Calculated properties

fcc Pt(111) deposited on chalcopyrite-type CuPN₂(110)
functional: r²SCAN+rVV10
shortest interatomic distance across the interface: 2.06 Å
interface dipole: 0.503 eV

AgBS₄O₁₄ in P2₁/c
functional: r²SCAN
E_above_hull: 0.0 meV atom⁻¹
E_coh: 4.36 eV per atom
density ρ: 2.69 g/cc

Ba7In10 in R-3m
functional: r²SCAN
ΔH_f: -0.58 eV per atom

U₂CuSb₄ in P4̄m2
functional: r²SCAN
electronic DOS at the Fermi energy: 0.56 per eV per atom

BaInAl₂Ge in Imm2
functional: r²SCAN
density ρ: 5.034 g/cc
mean nearest-neighbour (NN) spacing: 2.858 Å
unit cell dimension a: 4.801 Å
unit-cell edge length b: 4.837 Å
length of lattice vector c: 10.76 Å
mean radius of the first coordination shell around the aluminum site: 2.755 Å

amorphous Co-B-Hf alloy (20 at.% B and 17 at.% Hf, balance Co)
functional: r²SCAN
remark: a learned potential made the glass
density ρ: 10.244 g/cc
energy of formation from the elements: -0.142 eV per atom

LiThNTe in R3̄m
functional: HSEsol+SOC
theoretical lowest direct band-gap energy E_dir: 1.593 eV

Li₂O₂ in C2/m, p-type carriers
functional: HSE06 with spin–orbit coupling
Seebeck coefficient α for a doping density of 1e+18/cm³ at 900 K: 868 uV/K
Seebeck coefficient α for a doping density of 1e+19/cm³ at 900 K: 670 uV/K
Seebeck coefficient α for a doping density of 1e+20/cm³ at 900 K: 472 uV/K
Seebeck coefficient α for a doping density of 1e+21/cm³ at 900 K: 280 uV/K

Ca₂Ni₄ZnGa₃ in P4̄m2
functional: r²SCAN
magnetisation μ_0M: 0.040 T
spin polarization at the Fermi level: 2 %

RbAgHfTeSeS in P2₁/m
functional: r²SCAN+rVV10
absorption cross section per unit volume of a small sphere in water from 400 to 700 nm: 6.1 μm²/μm³
absorption cross section per unit volume of a small sphere in water from 700 to 1350 nm: 0.68 μm²/μm³

Cs₂SrInSb₂ in Ibam
functional: r²SCAN+rVV10
plasma frequency ω_p: 1.74 eV
square root of the mean-square Fermi velocity: 4.23 ×10⁵ m/s
ρ·λ: 69.8 ×10⁻¹⁶ Ω m²
minimum plasma frequency: 0.60 eV
largest principal value of ω_p: 2.55 eV
resistivity × MFP along the best axis: 33.4 ×10⁻¹⁶ Ω m²

Ge₅Si₁₁ in P1, p-type carriers
functional: HSE06 with spin–orbit coupling
maximum power factor divided by relaxation time at 300 K: 12 ×10¹⁰ W/(m K² s)
maximum power factor divided by relaxation time at 600 K: 34 ×10¹⁰ W/(m K² s)
maximum power factor divided by relaxation time at 900 K: 56 ×10¹⁰ W/(m K² s)

Sr₂H₃F in Pmc2₁
functional: r²SCAN
EFG V_zz (F): -1.43 ×10²¹ V/m²
fluorine electric field gradient (EFG) asymmetry parameter: 0.26

a-Se-S-Ge-As (31 at.% S, 23 at.% Ge and 7 at.% As, balance Se)
functional: r²SCAN+rVV10
remark: a learned potential made the glass; this method failed its lab check; its conductivities tend to be low
vibrational thermal conductivity at 100 K in the Allen–Feldman model: 0.127 W/m-K
vibrational thermal conductivity at 150 K in the Allen–Feldman model: 0.137 W/m-K
vibrational thermal conductivity at 200 K in the Allen–Feldman model: 0.142 W/m-K
vibrational thermal conductivity at 250 K in the Allen–Feldman model: 0.145 W/m-K
vibrational thermal conductivity at 400 K in the Allen–Feldman model: 0.148 W/m-K
vibrational thermal conductivity at 500 K in the Allen–Feldman model: 0.149 W/m-K

BaMnFeF₇ in Cc
functional: r²SCAN+U
maximum local spin magnetic moment μ_spin within a sphere: 4.20 Bohr magnetons
energy of the most stable non-altermagnetic spin configuration with respect to the most stable altermagnetic one: -2.0 meV per magnetic atom

Hf2ZrS2Te2Se2 in C2/m
functional: LDA
remark: doubtful: it includes the strain energy of another functional's geometry
ΔH_f: -1.28 eV per atom

YHfInGa in F-43m
functional: SOGGA
lowest optical phonon frequency at Γ (imaginary shown as negative): 114.1 cm^-1

GaAl₂NP₂ in Imm2
functional: vdW-DF2
V/N: 18.0 Å3/atom

RbAgAuBr₆ in P1
functional: HSE
theoretical band gap E_g: 1.03 eV

K2PdBr2Cl2 in Cmmm
functional: r²SCAN+rVV10 shifted to the HSE06 gap
theoretical excess of the optical onset over the energy gap: 1.07 eV
direct absorption onset at α = 10 μm⁻¹: 4.19 eV
direct optical absorption coefficient α at λ = 589 nm: 0.00 per μm
ideal solar cell efficiency for a 0.5 μm thick absorber with direct absorption only: 1.2 %

YRh₆Ge₃Si in P6̄m2
functional: r²SCAN
ε_2 at 3 eV excluding the intraband (Drude) term: 15
ε_2 at 5 eV excluding the intraband (Drude) term: 9.3

CuZnCoF₆ in C2/c
functional: r²SCAN+U
C11: 156 GPa
C12: 84.3 GPa
C13: 73.1 GPa
C22: 131 GPa
C23: 68.7 GPa
C33: 100 GPa

Sr₃CrTi₂O₉ in C2/m
functional: r²SCAN+U
m_h* at 7° from [101̄]: 2.1 m_e
hole effective mass along the b axis: 7.5 m_e
m_h* at 27° from [101]: 9.0 m_e

HfZrCo in Ima2
functional: r²SCAN
orbital-resolved DOS at E_F for Hf 5d (eV⁻¹ per Hf atom): 0.68
orbital-resolved DOS at E_F for Zr 4d (eV⁻¹ per Zr atom): 0.75
orbital-resolved DOS at E_F for Co 3d (eV⁻¹ per Co atom): 0.50

chalcopyrite MgSiAs₂
functional: r²SCAN
Si 3p PDOS per atom integrated over occupied states: 2.4
As 4s PDOS per atom integrated over occupied states: 1.6
DOS-weighted average of E − E_VBM over occupied As 4s states: -10.54 eV
As 4p PDOS per atom integrated over occupied states: 4.1
DOS-weighted average of E − E_VBM over occupied As 4p states: -2.36 eV

Rb2CdF2I2 in I4/mmm, -1% biaxial strain in the (001) plane
functional: HSE06+BSE
binding energy E_b of the lowest-energy direct exciton: 0.669 eV
energy of the first bright exciton: 2.999 eV
refractive index n at 589 nm with electron-hole interaction: 1.989

KNdS2 in R-3m, Co on Nd's site
functional: HSE
remark: 4f levels left out
E(-2/-1) - E_VBM: 2.75 eV
E_CBM - E(-2/-1): 0.38 eV

SrRh₆SiBi₃ in P6̄m2
functional: r²SCAN
electronic DOS at the Fermi energy: 0.34 per eV per atom

Ca4AgAl3 in Pmm2
functional: r²SCAN
plasma frequency ω_p: 3.72 eV
square root of the mean-square Fermi velocity: 4.97 ×10⁵ m/s
ρ·λ: 19.6 ×10⁻¹⁶ Ω m²
minimum plasma frequency: 1.47 eV
largest principal value of ω_p: 5.02 eV
resistivity × MFP along the best axis: 12.5 ×10⁻¹⁶ Ω m²

FrIBr₂ in R3̄m
functional: r²SCAN+rVV10 shifted to the HSE06 gap
theoretical excess of the optical onset over the energy gap: 0.37 eV
direct absorption onset at α = 10 μm⁻¹: 4.28 eV
direct optical absorption coefficient α at λ = 589 nm: 0.00 per μm
ideal solar cell efficiency for a 0.5 μm thick absorber with direct absorption only: 2.6 %

SrGaAs in Pnma, calculated at 300 K
functional: r²SCAN+rVV10
cutoff frequency for 50% of the phonon heat transport in 100 nm grains: 63 cm^-1
cutoff frequency for 90% of the phonon heat transport in 100 nm grains: 130 cm^-1

HfW₂N₄ (100) in Pnnm
functional: r²SCAN
surface energy per unit area: 2.32 J/m2